Simulation summary

At the r²SCAN level, Ta2CuSnAs4 (I-42m) shows a unit cell volume of 394.4 Å³, a number of formula units Z of 2 and a volume per atom of 24.65 Å³.
According to MACE-MPA-0+D3(BJ) (machine-learned potential), Ag2ZnSiSO3 (Pc) has a unit cell volume (Z = 2) of 231.8 Å³.
According to PET-MAD-S 1.6 (machine-learned potential), Li3Au4Zn (P4/mmm) has a unit cell volume (8 atoms) of 121.1 Å³.
According to r²SCAN, cadmium metavanadate (CdV2O6) (Amm2) has a unit cell volume (18 atoms) of 309.9 Å³ and a volume per atom of 17.22 Å³.
At the GGA-PBEsol level, Ti6PdSn (R-3) shows a unit cell volume (hexagonal axes) of 393.4 Å³ and a number of formula units Z of 3.
According to SG4, ZrHf2Al4 (I4/mmm) has a unit cell volume of 262.0 Å³ and a number of formula units Z of 2.
According to DFT-LDA, beta1-ZnPd has a unit cell volume (2 atoms) of 26.71 Å³.
According to DFT-LDA, TiNbO4 (I-4m2) (remark: doubtful) has a unit cell volume of 141.6 Å³ and a number of atoms in the cell of 12.
According to SevenNet-0 (machine-learned potential), CaIn5O8 (F-43m) has a unit cell volume (Z = 4) of 827.1 Å³.
According to HSE, Zn5SSe3Te (R3m) has a unit cell volume (hexagonal axes) of 708.6 Å³ and a number of atoms in the cell of 30.
At the r²SCAN level, Hg1201 (Ba2CuHgO4) (P4/mmm) shows a unit cell volume (Z = 1) of 145.6 Å³.
At the SevenNet-0 (machine-learned potential) level, CoRu8 (I4/mmm) shows a unit cell volume (Z = 2) of 246.6 Å³.
At the GGA-PBE level, iron monoantimonide (FeSb) (P6_3/mmc) shows a unit cell volume (4 atoms) of 70.92 Å³.
According to r²SCAN, gamma-titanium aluminide (P4/mmm) has a unit cell volume (Z = 1) of 32.01 Å³ and a volume per atom of 16.01 Å³.
At the GGA-PBEsol level, TiSi3O8 (C2) shows a unit cell volume of 413.9 Å³ and a number of atoms in the cell of 24.
According to r2SCAN+rVV10, Y2Mn2Te5 (P-3) has a unit cell volume of 1763 Å³ and a number of atoms in the cell of 54.
According to r2SCAN+rVV10, Ba3CuAg (C2/m) has a unit cell volume of 819.8 Å³, a number of atoms in the cell of 20 and a volume per atom of 40.99 Å³.
At the r²SCAN level, ScRuB4 (Cmmm) shows a unit cell volume of 225.8 Å³ and a number of atoms in the cell of 24.
At the r2SCANh level, La2Pt2I (P-6m2) shows a unit cell volume (5 atoms) of 152.2 Å³ and a volume per atom of 30.44 Å³.
At the SevenNet-0 (machine-learned potential) level, MoTaW2 (P4/mmm) shows a unit cell volume (4 atoms) of 65.95 Å³.
At the r²SCAN level, SmAg2Ge2 (I4/mmm) shows a unit cell volume (Z = 2) of 199.6 Å³.
At the r2SCANh level, RbAuO2 (Cmcm) shows a unit cell volume of 343.7 Å³, a number of formula units Z of 4 and a volume per atom of 21.48 Å³.
At the r²SCAN level, TaCoGe (P-43m) shows a unit cell volume (12 atoms) of 192.1 Å³ and a volume per atom of 16.01 Å³.
According to r²SCAN, ZrFeSi (Pnma) has a unit cell volume of 184.8 Å³, a number of atoms in the cell of 12 and a volume per atom of 15.40 Å³.
At the r²SCAN level, Sc2Si4O11 (C222_1) shows a unit cell volume (Z = 4) of 774.5 Å³.
According to GGA-PBEsol, Al2Ru (Pmmm) has a unit cell volume of 82.89 Å³, a number of atoms in the cell of 6 and a volume per atom of 13.82 Å³.
According to DFT-LDA, BaSnTi2O7 (Imma) has a unit cell volume of 526.8 Å³ and a number of atoms in the cell of 44.
According to r²SCAN, KPbVO5 (C2/c) has a unit cell volume of 486.1 Å³ and a number of atoms in the cell of 32.
According to GGA-PBEsol, Fe3Ge (Cmcm) has a unit cell volume of 185.7 Å³ and a number of formula units Z of 4.
At the DFT-LDA level, ZrAg2In (P4mm) shows a unit cell volume of 73.55 Å³ and a number of atoms in the cell of 4.
According to GGA-PBE, KCrI3 (Pnma) has a unit cell volume of 719.8 Å³ and a number of formula units Z of 4.
At the r²SCAN level, LiZn12 (I4/mmm) shows a unit cell volume (Z = 2) of 389.5 Å³.